Simulation summary

WC predicts that Si3Sb4 (P-43m, cubic) has a cell volume V (Z = 1) of 190.2 Å³.
r2SCAN gives the ruthenium platinum iridium silicide Ru3PtIrSi5 (P4mm, tetragonal) a unit cell volume of 129.5 Å³, a number of formula units Z of 1 and a volume per atom of 12.95 Å³.
PET-OMat-S (machine-learned potential) gives RhIn2 intermetallic (P4/mmm, tetragonal) a conventional cell volume of 65.31 Å³ and a number of atoms in the cell of 3.
PBEsol predicts that Al4PAs3 (Pmm2, orthorhombic) has a conventional cell volume of 178.2 Å³, a number of formula units Z of 1 and a volume per atom of 22.28 Å³.
r²SCAN+rVV10 gives C4H6N2O4S (P-1, triclinic) a cell volume of 618.1 Å³ and a number of atoms in the cell of 68.
r2SCAN gives As (Pm-3m) a volume of the conventional unit cell (1 atom) of 19.81 Å³.
LDA gives Sr4AuCu3 (Pmm2) a unit-cell volume of 206.5 Å³, a number of atoms in the cell of 8 and a volume per atom of 25.82 Å³.
PBE predicts that the cadmium arsenide CdAs (Pbca, orthorhombic) has a volume of the unit cell (Z = 8) of 396.0 Å³ and a volume per atom of 24.75 Å³.